First-principles data

Calculations on V<sub>O</sub> in a-HfSiO<sub>4</sub> (⟨…⟩ over sites) with HSE06 (remark: this method missed its lab check; a learned potential made the glass; only 6 of 12 sites gave a value) yield a vertical defect level above E<sub>v</sub>, charge state +2 to +1 of 5.45 eV and a vertical defect level below E<sub>c</sub>, charge state +2 to +1 of 0.49 eV.

With HSE06, we obtain for Ca<sub>La</sub> in a-La<sub>2</sub>O<sub>3</sub> (⟨…⟩ over sites) (remark: this method missed its lab check; a learned potential made the glass; only 1 of 6 sites gave a value) a vertical defect level above E<sub>v</sub>, charge state -1 to 0 of -0.06 eV and a vertical defect level below E<sub>c</sub>, charge state -1 to 0 of 4.88 eV.

Calculations on Re on Si's site in amorphous La2Si2O7 (mean over sites) with HSE06 (remark: this method missed its lab check; a learned potential made the glass) yield a vertical defect level above E<sub>v</sub>, charge state 0 to -1 of 5.27 eV, a vertical defect level below E<sub>c</sub>, charge state 0 to -1 of 0.56 eV, a vertical defect level above E<sub>v</sub>, charge state -1 to 0 of 2.57 eV and a vertical defect level below E<sub>c</sub>, charge state -1 to 0 of 3.27 eV.

With HSE06, we obtain for As<sub>Al</sub> in a-Al<sub>2</sub>HfO<sub>5</sub> (⟨…⟩ over sites) (remark: this method missed its lab check; a learned potential made the glass) a vertical defect level above E<sub>v</sub>, charge state 0 to +1 of 0.12 eV, a vertical defect level below E<sub>c</sub>, charge state 0 to +1 of 5.56 eV, a vertical defect level above E<sub>v</sub>, charge state -1 to 0 of 2.10 eV and a vertical defect level below E<sub>c</sub>, charge state -1 to 0 of 3.63 eV.

With HSE06, we obtain for Ni<sub>In</sub> in a-In<sub>2</sub>O<sub>3</sub> (⟨…⟩ over sites) (remark: this method missed its lab check; a learned potential made the glass) a vertical defect level above E<sub>v</sub>, charge state +1 to 0 of 2.03 eV, a vertical defect level above E<sub>v</sub>, charge state -1 to 0 of 0.31 eV and a vertical defect level below E<sub>c</sub>, charge state -1 to 0 of 1.81 eV.

Calculations on Cl<sub>i</sub> in a-AlN (⟨…⟩ over sites) with HSE06 (remark: this method missed its lab check in oxides; a learned potential made the glass; only 2 of 6 sites gave a value) yield a vertical defect level above E<sub>v</sub>, charge state +1 to 0 of 3.62 eV and a vertical defect level below E<sub>c</sub>, charge state +1 to 0 of -0.11 eV.

With HSE06, we obtain for Ga<sub>Si</sub> in a-SiO<sub>2</sub> (⟨…⟩ over sites) (remark: this method missed its lab check; a learned potential made the glass; HSE06 spreads holes too much in silica) a vertical defect level above E<sub>v</sub>, charge state 0 to -1 of 3.47 eV, a vertical defect level below E<sub>c</sub>, charge state 0 to -1 of 4.02 eV, a vertical defect level above E<sub>v</sub>, charge state -1 to 0 of 0.61 eV, a vertical defect level below E<sub>c</sub>, charge state -1 to 0 of 6.89 eV, a vertical defect level above E<sub>v</sub>, charge state -2 to -1 of 6.58 eV and a vertical defect level below E<sub>c</sub>, charge state -2 to -1 of 0.92 eV.

Calculations on C<sub>O</sub> in a-Zr<sub>2</sub>Al<sub>2</sub>O<sub>7</sub> (⟨…⟩ over sites) with HSE06 (remark: this method missed its lab check; a learned potential made the glass) yield a vertical defect level above E<sub>v</sub>, charge state 0 to +1 of 1.72 eV, a vertical defect level below E<sub>c</sub>, charge state 0 to +1 of 3.55 eV, a vertical defect level above E<sub>v</sub>, charge state -1 to 0 of 1.58 eV, a vertical defect level below E<sub>c</sub>, charge state -1 to 0 of 3.69 eV, a vertical defect level above E<sub>v</sub>, charge state -1 to -2 of 4.67 eV and a vertical defect level below E<sub>c</sub>, charge state -1 to -2 of 0.60 eV.

With HSE06, we obtain for Zr<sub>Sc</sub> in a-Sc<sub>2</sub>O<sub>3</sub> (⟨…⟩ over sites) (remark: this method missed its lab check; a learned potential made the glass; only 2 of 6 sites gave a value) a vertical defect level above E<sub>v</sub>, charge state +1 to 0 of 5.54 eV and a vertical defect level below E<sub>c</sub>, charge state +1 to 0 of 0.01 eV.

With HSE06, we obtain for Mo on Te's site in amorphous TeO2 (mean over sites) (remark: this method missed its lab check; a learned potential made the glass; only 2 of 6 sites gave a value) a vertical defect level above E<sub>v</sub>, charge state 0 to -1 of 3.90 eV and a vertical defect level below E<sub>c</sub>, charge state 0 to -1 of 0.05 eV.

With HSE06, we obtain for Ta on Si's site in amorphous Si2N2O (mean over sites) (remark: this method missed its lab check in oxides; a learned potential made the glass) a vertical defect level above E<sub>v</sub>, charge state -1 to 0 of 1.84 eV and a vertical defect level below E<sub>c</sub>, charge state -1 to 0 of 2.83 eV.

Calculations on Co<sub>W</sub> in a-WO<sub>3</sub> (⟨…⟩ over sites) with HSE06 (remark: this method missed its lab check; a learned potential made the glass) yield a vertical defect level above E<sub>v</sub>, charge state 0 to -1 of 3.56 eV, a vertical defect level below E<sub>c</sub>, charge state 0 to -1 of 0.20 eV, a vertical defect level above E<sub>v</sub>, charge state -1 to 0 of 0.68 eV, a vertical defect level below E<sub>c</sub>, charge state -1 to 0 of 3.09 eV, a vertical defect level above E<sub>v</sub>, charge state -3 to -2 of 0.86 eV and a vertical defect level below E<sub>c</sub>, charge state -3 to -2 of 2.95 eV.

Calculations on Zn<sub>Ti</sub> in a-TiO<sub>2</sub> (⟨…⟩ over sites) with HSE06 (remark: this method missed its lab check; a learned potential made the glass) yield a vertical defect level above E<sub>v</sub>, charge state -1 to -2 of 3.03 eV, a vertical defect level below E<sub>c</sub>, charge state -1 to -2 of 1.22 eV, a vertical defect level above E<sub>v</sub>, charge state -2 to -1 of 0.18 eV and a vertical defect level below E<sub>c</sub>, charge state -2 to -1 of 4.07 eV.

With HSE06, we obtain for Zn<sub>Hf</sub> in a-HfO<sub>2</sub> (⟨…⟩ over sites) (remark: this method missed its lab check; a learned potential made the glass) a vertical defect level above E<sub>v</sub>, charge state -1 to -2 of 2.74 eV and a vertical defect level below E<sub>c</sub>, charge state -1 to -2 of 2.87 eV.

Calculations on Ti<sub>Ga</sub> in a-Ga<sub>2</sub>O<sub>3</sub> (⟨…⟩ over sites) with HSE06 (remark: this method missed its lab check; a learned potential made the glass) yield a vertical defect level above E<sub>v</sub>, charge state 0 to +1 of 2.46 eV and a vertical defect level below E<sub>c</sub>, charge state 0 to +1 of 1.29 eV.

Calculations on Tl<sub>Al</sub> in a-Al<sub>2</sub>O<sub>3</sub> (⟨…⟩ over sites) with HSE06 (remark: this method missed its lab check; a learned potential made the glass) yield a vertical defect level above E<sub>v</sub>, charge state 0 to -1 of 5.23 eV, a vertical defect level below E<sub>c</sub>, charge state 0 to -1 of 0.23 eV, a vertical defect level above E<sub>v</sub>, charge state -1 to 0 of 1.47 eV, a vertical defect level below E<sub>c</sub>, charge state -1 to 0 of 4.00 eV, a vertical defect level above E<sub>v</sub>, charge state -1 to -2 of 4.51 eV and a vertical defect level below E<sub>c</sub>, charge state -1 to -2 of 0.96 eV.

With HSE06, we obtain for H<sub>i</sub> in a-ZrSiO<sub>4</sub> (⟨…⟩ over sites) (remark: this method missed its lab check; a learned potential made the glass) a vertical defect level above E<sub>v</sub>, charge state -1 to 0 of 0.51 eV and a vertical defect level below E<sub>c</sub>, charge state -1 to 0 of 5.04 eV.